Computed values

## LaAgAuSn (F-43m, No. 216)
r2SCAN results
volume-normalized absorption cross section of a small nanosphere in water (400–700 nm): 25 μm²/μm³
volume-normalized absorption cross section of a small nanosphere in water (700–1350 nm): 3.9 μm²/μm³